a dielectric-dependent hybrid + spin-orbit coupling run on junction between β-(Al₀.₁₂₅Ga₀.₈₇₅)₂O₃ and β-(In₀.₁₂₅Ga₀.₈₇₅)₂O₃ on a (001) β-Al₀.₅In₀.₂₅Ga₁.₂₅O₃ substrate (remark: this method failed a lab check: barrier for holes) finished: VBM of β-(Al0.125Ga0.875)2O3 relative to β-(In0.125Ga0.875)2O3 = 0.0112 eV
HSE06 + spin-orbit coupling run on junction between GaAsP (P content 31.25%) and Hg₀.₁₈₇₅Zn₀.₃₇₅Mg₀.₄₃₇₅S on a (110) GaAs substrate finished: VBM of GaAs₀.₆₈₇₅P₀.₃₁₂₅ relative to Hg₀.₁₈₇₅Zn₀.₃₇₅Mg₀.₄₃₇₅S = 1.54 eV, calculated E_g(GaAs₀.₆₈₇₅P₀.₃₁₂₅) = 1.50 eV, calculated E_g(Hg₀.₁₈₇₅Zn₀.₃₇₅Mg₀.₄₃₇₅S) = 2.83 eV
a dielectric-dependent hybrid + spin-orbit coupling run on LaAl0.25Ga0.75O3/BiAlO3 on BiAlO3(001) finished: VBM of LaAl₀.₂₅Ga₀.₇₅O₃ relative to BiAlO₃ = -0.895 eV, calculated E_g(LaAl₀.₂₅Ga₀.₇₅O₃) = 5.270 eV, calculated E_g(BiAlO₃) = 2.973 eV
a dielectric-dependent hybrid + spin-orbit coupling run on junction between β-Al₀.₇₅In₀.₂₅GaO₃ and β-(Al₀.₃₇₅Ga₀.₆₂₅)₂O₃ on a (2̄01) β-Al₀.₇₅In₀.₂₅GaO₃ substrate (remark: this method failed a lab check: barrier for holes) finished: VBM of β-Al0.75In0.25GaO3 relative to β-(Al0.375Ga0.625)2O3 = 0.157 eV
a dielectric-dependent hybrid + spin-orbit coupling run on junction between PbZr₀.₇₅Ge₀.₂₅O₃ and Ba₀.₅Pb₀.₅Hf₀.₅Ti₀.₅O₃ on a (001) Ba₀.₅Pb₀.₅Hf₀.₅Ti₀.₅O₃ substrate finished: VBM of PbZr₀.₇₅Ge₀.₂₅O₃ relative to Ba₀.₅Pb₀.₅Hf₀.₅Ti₀.₅O₃ = 0.374 eV, calculated E_g(PbZr₀.₇₅Ge₀.₂₅O₃) = 3.122 eV, calculated E_g(Ba₀.₅Pb₀.₅Hf₀.₅Ti₀.₅O₃) = 3.591 eV
a dielectric-dependent hybrid + spin-orbit coupling run on junction between Ba₀.₅Sr₀.₅Zr₀.₅Sn₀.₅O₃ and LaScO₃ on a (001) Ba₀.₅Sr₀.₅Zr₀.₅Sn₀.₅O₃ substrate finished: VBM of Ba₀.₅Sr₀.₅Zr₀.₅Sn₀.₅O₃ relative to LaScO₃ = -0.581 eV, calculated E_g(Ba₀.₅Sr₀.₅Zr₀.₅Sn₀.₅O₃) = 6.58 eV, calculated E_g(LaScO₃) = 6.06 eV
HSE06 + spin-orbit coupling run on junction between GaAs and MgS on a (110) In₀.₃₁₂₅Ga₀.₆₈₇₅As substrate finished: VBM of GaAs relative to MgS = 2.57 eV, calculated E_g(GaAs) = 0.852 eV, calculated E_g(MgS) = 4.22 eV
HSE06 + spin-orbit coupling run on junction between AlPSb (Sb content 56.25%) and In₀.₇₅Ga₀.₂₅As₀.₃₁₂₅P₀.₆₈₇₅ on a (001) AlP₀.₄₃₇₅Sb₀.₅₆₂₅ substrate finished: VBM of AlP₀.₄₃₇₅Sb₀.₅₆₂₅ relative to In₀.₇₅Ga₀.₂₅As₀.₃₁₂₅P₀.₆₈₇₅ = 0.219 eV, calculated E_g(AlP₀.₄₃₇₅Sb₀.₅₆₂₅) = 1.398 eV, calculated E_g(In₀.₇₅Ga₀.₂₅As₀.₃₁₂₅P₀.₆₈₇₅) = 1.137 eV
HSE06 + spin-orbit coupling run on junction between Ge and ZnMgSe (Zn content 68.75%) on a (110) GaAs substrate finished: VBM of Ge relative to Zn₀.₆₈₇₅Mg₀.₃₁₂₅Se = 1.772 eV, calculated E_g(Ge) = 0.711 eV, calculated E_g(Zn₀.₆₈₇₅Mg₀.₃₁₂₅Se) = 2.597 eV
HSE06 + spin-orbit coupling run on junction between InGaP (In content 50%) and Hg₀.₄₃₇₅Zn₀.₅₆₂₅S₀.₉₃₇₅Te₀.₀₆₂₅ on a (110) Ge substrate finished: VBM of In₀.₅Ga₀.₅P relative to Hg₀.₄₃₇₅Zn₀.₅₆₂₅S₀.₉₃₇₅Te₀.₀₆₂₅ = 0.360 eV, calculated E_g(In₀.₅Ga₀.₅P) = 1.944 eV, calculated E_g(Hg₀.₄₃₇₅Zn₀.₅₆₂₅S₀.₉₃₇₅Te₀.₀₆₂₅) = 1.463 eV
a dielectric-dependent hybrid + spin-orbit coupling run on junction between β-(Al0.25Ga0.75)2O3 and β-(Al0.625Ga0.375)2O3 on a (2̄01) β-(Al0.625Ga0.375)2O3 substrate (remark: this method failed a lab check: barrier for holes) finished: VBM of β-(Al0.25Ga0.75)2O3 relative to β-(Al0.625Ga0.375)2O3 = 0.255 eV
a dielectric-dependent hybrid + spin-orbit coupling run on junction between BaZr₀.₇₅Sn₀.₂₅O₃ and PbSnO₃ on a (001) BaZr₀.₇₅Sn₀.₂₅O₃ substrate finished: VBM of BaZr₀.₇₅Sn₀.₂₅O₃ relative to PbSnO₃ = -0.748 eV, calculated E_g(BaZr₀.₇₅Sn₀.₂₅O₃) = 5.434 eV, calculated E_g(PbSnO₃) = 2.830 eV
a dielectric-dependent hybrid + spin-orbit coupling run on junction between Ba₀.₅Pb₀.₅ZrO₃ and SrZrO₃ on a (001) PbHfO₃ substrate finished: VBM of Ba₀.₅Pb₀.₅ZrO₃ relative to SrZrO₃ = 1.043 eV, calculated E_g(Ba₀.₅Pb₀.₅ZrO₃) = 4.237 eV, calculated E_g(SrZrO₃) = 5.925 eV
a dielectric-dependent hybrid + spin-orbit coupling run on PbHf0.25Ti0.75O3/Y0.5Bi0.5Al0.25Lu0.75O3 on SrTiO3(001) finished: VBM of PbHf₀.₂₅Ti₀.₇₅O₃ relative to Y₀.₅Bi₀.₅Al₀.₂₅Lu₀.₇₅O₃ = -0.156 eV, calculated E_g(PbHf₀.₂₅Ti₀.₇₅O₃) = 2.447 eV, calculated E_g(Y₀.₅Bi₀.₅Al₀.₂₅Lu₀.₇₅O₃) = 4.036 eV
a dielectric-dependent hybrid + spin-orbit coupling run on junction between β-AlIn₀.₅Ga₀.₅O₃ and β-Al₁.₅In₀.₂₅Ga₀.₂₅O₃ on a (001) β-Ga₂O₃ substrate (remark: this method failed a lab check: barrier for holes) finished: VBM of β-AlIn₀.₅Ga₀.₅O₃ relative to β-Al₁.₅In₀.₂₅Ga₀.₂₅O₃ = 0.355 eV
HSE06 + spin-orbit coupling run on junction between In₀.₆₂₅Al₀.₃₁₂₅Ga₀.₀₆₂₅P and In₀.₃₁₂₅Al₀.₆₈₇₅As₀.₃₁₂₅P₀.₆₈₇₅ on a (001) GaAs substrate finished: VBM of In₀.₆₂₅Al₀.₃₁₂₅Ga₀.₀₆₂₅P relative to In₀.₃₁₂₅Al₀.₆₈₇₅As₀.₃₁₂₅P₀.₆₈₇₅ = 0.070 eV, calculated E_g(In₀.₆₂₅Al₀.₃₁₂₅Ga₀.₀₆₂₅P) = 2.174 eV, calculated E_g(In₀.₃₁₂₅Al₀.₆₈₇₅As₀.₃₁₂₅P₀.₆₈₇₅) = 2.042 eV
a dielectric-dependent hybrid + spin-orbit coupling run on junction between β-Ga₂O₃ and β-AlGaO₃ on a (2̄01) β-AlIn₀.₂₅Ga₀.₇₅O₃ substrate (remark: this method failed a lab check: barrier for holes) finished: VBM of β-Ga₂O₃ relative to β-AlGaO₃ = 0.164 eV
HSE06 + spin-orbit coupling run on junction between InGaP (In content 25%) and Ge on a (110) Ge substrate finished: VBM of In₀.₂₅Ga₀.₇₅P relative to Ge = -0.956 eV, calculated E_g(In₀.₂₅Ga₀.₇₅P) = 1.904 eV, calculated E_g(Ge) = 0.716 eV
a dielectric-dependent hybrid + spin-orbit coupling run on junction between KTaO₃ and SrSnO₃ on a (001) SrSnO₃ substrate finished: VBM of KTaO₃ relative to SrSnO₃ = 0.499 eV, calculated E_g(KTaO₃) = 3.66 eV, calculated E_g(SrSnO₃) = 4.28 eV
a dielectric-dependent hybrid + spin-orbit coupling run on junction between K₀.₅Na₀.₅Ta₀.₅Nb₀.₅O₃ and AgTa₀.₅Nb₀.₅O₃ on a (001) K₀.₅Na₀.₅Ta₀.₅Nb₀.₅O₃ substrate finished: VBM of K₀.₅Na₀.₅Ta₀.₅Nb₀.₅O₃ relative to AgTa₀.₅Nb₀.₅O₃ = -0.723 eV, calculated E_g(K₀.₅Na₀.₅Ta₀.₅Nb₀.₅O₃) = 3.460 eV, calculated E_g(AgTa₀.₅Nb₀.₅O₃) = 2.757 eV
HSE06 + spin-orbit coupling run on junction between AlGaN (Al content 6.25%) and In₀.₁₂₅Al₀.₅Ga₀.₃₇₅N on a (0001) GaN substrate (remark: this method failed a lab check: barrier for holes) finished: VBM of Al₀.₀₆₂₅Ga₀.₉₃₇₅N relative to In₀.₁₂₅Al₀.₅Ga₀.₃₇₅N = 0.070 eV
a dielectric-dependent hybrid + spin-orbit coupling run on junction between Na₀.₅Ag₀.₅TaO₃ and K₀.₅Ag₀.₅Ta₀.₂₅Nb₀.₇₅O₃ on a (001) SrTiO₃ substrate finished: VBM of Na₀.₅Ag₀.₅TaO₃ relative to K₀.₅Ag₀.₅Ta₀.₂₅Nb₀.₇₅O₃ = 0.039 eV, calculated E_g(Na₀.₅Ag₀.₅TaO₃) = 3.477 eV, calculated E_g(K₀.₅Ag₀.₅Ta₀.₂₅Nb₀.₇₅O₃) = 2.705 eV
a dielectric-dependent hybrid + spin-orbit coupling run on junction between Sr₀.₅Pb₀.₅TiO₃ and KNbO₃ on a (001) NdScO₃ substrate finished: VBM of Sr₀.₅Pb₀.₅TiO₃ relative to KNbO₃ = 0.784 eV, calculated E_g(Sr₀.₅Pb₀.₅TiO₃) = 2.633 eV, calculated E_g(KNbO₃) = 2.856 eV
HSE06 + spin-orbit coupling run on junction between ZnSTe (Te content 37.5%) and In₀.₀₆₂₅Al₀.₁₂₅Ga₀.₈₁₂₅As on a (110) Ge substrate finished: VBM of ZnS₀.₆₂₅Te₀.₃₇₅ relative to In₀.₀₆₂₅Al₀.₁₂₅Ga₀.₈₁₂₅As = -0.552 eV, calculated E_g(ZnS₀.₆₂₅Te₀.₃₇₅) = 1.989 eV, calculated E_g(In₀.₀₆₂₅Al₀.₁₂₅Ga₀.₈₁₂₅As) = 1.371 eV
HSE06 + spin-orbit coupling run on junction between MgS₀.₃₁₂₅Se₀.₁₂₅Te₀.₅₆₂₅ and In₀.₄₃₇₅Ga₀.₅₆₂₅P₀.₃₁₂₅Sb₀.₆₈₇₅ on a (110) GaSb substrate finished: VBM of MgS₀.₃₁₂₅Se₀.₁₂₅Te₀.₅₆₂₅ relative to In₀.₄₃₇₅Ga₀.₅₆₂₅P₀.₃₁₂₅Sb₀.₆₈₇₅ = -1.576 eV, calculated E_g(MgS₀.₃₁₂₅Se₀.₁₂₅Te₀.₅₆₂₅) = 2.856 eV, calculated E_g(In₀.₄₃₇₅Ga₀.₅₆₂₅P₀.₃₁₂₅Sb₀.₆₈₇₅) = 0.393 eV
a dielectric-dependent hybrid + spin-orbit coupling run on junction between Ba₀.₅Ca₀.₅HfO₃ and SrSnO₃ on a (001) SrZrO₃ substrate finished: VBM of Ba₀.₅Ca₀.₅HfO₃ relative to SrSnO₃ = 0.104 eV, calculated E_g(Ba₀.₅Ca₀.₅HfO₃) = 6.07 eV, calculated E_g(SrSnO₃) = 4.02 eV
a dielectric-dependent hybrid + spin-orbit coupling run on junction between La₀.₅Y₀.₅Al₀.₅Ga₀.₅O₃ and NaTaO₃ on a (001) NaTaO₃ substrate finished: VBM of La₀.₅Y₀.₅Al₀.₅Ga₀.₅O₃ relative to NaTaO₃ = 0.117 eV, calculated E_g(La₀.₅Y₀.₅Al₀.₅Ga₀.₅O₃) = 6.995 eV, calculated E_g(NaTaO₃) = 4.481 eV
a dielectric-dependent hybrid + spin-orbit coupling run on PbHfO3/Ba0.5Sr0.5HfO3 on Ba0.5Sr0.5HfO3(001) finished: VBM of PbHfO₃ relative to Ba₀.₅Sr₀.₅HfO₃ = 1.116 eV, calculated E_g(PbHfO₃) = 3.318 eV, calculated E_g(Ba₀.₅Sr₀.₅HfO₃) = 6.000 eV
HSE06 + spin-orbit coupling run on junction between GaN and AlGaN (Al content 75%) on a (0001) GaN substrate (remark: this method failed a lab check: barrier for holes) finished: VBM of GaN relative to Al₀.₇₅Ga₀.₂₅N = 0.426 eV
a dielectric-dependent hybrid + spin-orbit coupling run on β-Al0.75Ga1.25O3/β-Al0.25In0.25Ga1.5O3 on β-Ga2O3(001) (remark: this method failed a lab check: barrier for holes) finished: VBM of β-Al₀.₇₅Ga₁.₂₅O₃ relative to β-Al₀.₂₅In₀.₂₅Ga₁.₅O₃ = -0.036 eV
HSE06 + spin-orbit coupling run on junction between In₀.₁₂₅Al₀.₇₅Ga₀.₁₂₅N and AlN on a (0001) Al₀.₂₅Ga₀.₇₅N substrate (remark: this method failed a lab check: barrier for holes) finished: VBM of In₀.₁₂₅Al₀.₇₅Ga₀.₁₂₅N relative to AlN = 0.197 eV
a dielectric-dependent hybrid + spin-orbit coupling run on Sr0.5Pb0.5ZrO3/SrZrO3 on Ba0.5Sr0.5HfO3(001) finished: VBM of Sr₀.₅Pb₀.₅ZrO₃ relative to SrZrO₃ = 1.218 eV, calculated E_g(Sr₀.₅Pb₀.₅ZrO₃) = 4.335 eV, calculated E_g(SrZrO₃) = 5.915 eV